Calculated properties

Calculations on K4MnRu4(CO3)8·8H2O (P-1) with r2SCAN+U+rVV10 yield a heat of formation of -1.41 eV atom⁻¹.
With r2SCAN+rVV10, we obtain for monoclinic Cd1 K1 Te3 U1 (P21/m) a heat of formation of -0.97 eV atom⁻¹.
Calculations on tetragonal B1 Rh3 Sn1 (P4/mbm) with r2SCAN meta-GGA yield a heat of formation of -0.45 eV atom⁻¹.
Calculations on tetragonal Hf1 Mn2 Ni9 (I4/mmm) (I4/mmm-ordered, unlike-pair fraction 56%) with DFT (PBEsol) yield a heat of formation of -0.21 eV atom⁻¹.
With r2SCAN+rVV10, we obtain for monoclinic C8H12Ag2N4O6S (C2/c) a heat of formation of -0.39 eV atom⁻¹.
With r2SCAN meta-GGA, we obtain for monoclinic Mg3 O4 Zn1 (Cm) a heat of formation of -2.56 eV atom⁻¹.
Calculations on tetragonal Co8 Zn1 (I4/mmm) with r2SCAN meta-GGA yield a heat of formation of 0.02 eV atom⁻¹.
With r2SCAN meta-GGA, we obtain for Sr2VO3N (P21/c) a heat of formation of -2.66 eV atom⁻¹.
Calculations on trigonal As2 Ca1 Ni2 (P-3m1) with r2SCAN meta-GGA yield a heat of formation of -0.67 eV atom⁻¹.
With SevenNet-0 (machine-learned potential), we obtain for Nb7Rh6 (R-3m) a heat of formation of -0.35 eV atom⁻¹.
With r2SCAN+rVV10, we obtain for monoclinic Ac2 Bi1 K3 Se6 (C2/m) a heat of formation of -1.70 eV atom⁻¹.
Calculations on trigonal Cl6 Er1 In1 Sn1 (P312) with r2SCAN+rVV10 yield a heat of formation of -1.79 eV atom⁻¹.
With r2SCAN+rVV10, we obtain for monoclinic C4H8ClCuOS (P21/c) a heat of formation of -0.30 eV atom⁻¹.
Calculations on monoclinic Cl8 Cu1 Fe2 Rb1 (C2/m) with r2SCAN+U+rVV10 yield a heat of formation of -1.18 eV atom⁻¹.
Calculations on Zr4C3N (Pm-3m) with DFT-LDA yield a heat of formation of -1.29 eV atom⁻¹.
Calculations on cubic Al1 Co1 Ir1 Mn1 (F-43m) with r2SCAN meta-GGA yield a heat of formation of -0.59 eV atom⁻¹.
Calculations on orthorhombic Ag5 Ga1 Pd2 (Pbam) with r2SCAN meta-GGA yield a heat of formation of -0.17 eV atom⁻¹.
With r2SCAN+rVV10, we obtain for a random substitutional alloy of MgSe0.375Te0.625 (P63mc) a heat of formation of -1.17 eV atom⁻¹.
With r2SCAN meta-GGA, we obtain for tetragonal Si4 Ti1 V9 W2 (P-4m2) a heat of formation of -0.45 eV atom⁻¹.
Calculations on Mg2CdCl6 (C2/m) with r2SCAN+D3(BJ) yield a heat of formation of -1.92 eV atom⁻¹.
With DFT (PBEsol), we obtain for orthorhombic Ba2 O7 Sb2 (Imma) a heat of formation of -2.11 eV atom⁻¹.
With r2SCAN meta-GGA, we obtain for monoclinic Au3 Cu1 Zn6 (P21/m) a heat of formation of -0.17 eV atom⁻¹.
With r2SCAN meta-GGA, we obtain for beta-TeO3 a heat of formation of -0.93 eV atom⁻¹. When it is measured, the formation enthalpy is -348 kJ/mol (298 K).
With HSE06 hybrid DFT, we obtain for TaNb2W2V (Cmmm) a heat of formation of 0.00 eV atom⁻¹.
Calculations on CsTb2Ag3Te5 (Cmcm) with r2SCAN+rVV10 yield a heat of formation of -1.05 eV atom⁻¹.
Calculations on perovskite RbMnF3 (Pm-3m) with DFT (PBE) yield a heat of formation of -2.55 eV atom⁻¹.
With PET-OMat-S (machine-learned potential), we obtain for tetragonal Cu1 N2 Ta1 (P4/mmm) a heat of formation of -0.33 eV atom⁻¹.
With LDA+SOC, we obtain for Ti2Si2TeSe (P4mm) (remark: doubtful: it includes the strain energy of another functional's geometry) a heat of formation of -0.83 eV atom⁻¹.
Calculations on rhombohedral Ge1 Sb3 (R-3m) with optB86b-vdW yield a heat of formation of 0.07 eV atom⁻¹.
Calculations on tetragonal K2 Na1 Nb1 Se4 (I-42m) with r2SCAN+rVV10 yield a heat of formation of -1.25 eV atom⁻¹.
Calculations on rhombohedral Pd6 S1 Te5 (R32) with DFT (PBEsol) yield a heat of formation of -0.33 eV atom⁻¹.
Calculations on Ra3Si2B6O16 (P-1) with r2SCAN meta-GGA yield a heat of formation of -2.93 eV atom⁻¹.